With r2SCAN+rVV10, we obtain for In2TeS4 in I4/m (at 600 K) a lattice thermal conductivity κ_L of an individual 100 nm crystallite along the a axis of 1.4 W m-1 K-1, a lattice thermal conductivity along the b axis within a single 100 nm grain of 1.4 W m-1 K-1 and an intragrain lattice thermal conductivity along c for a grain size of 100 nm of 1.5 W m-1 K-1.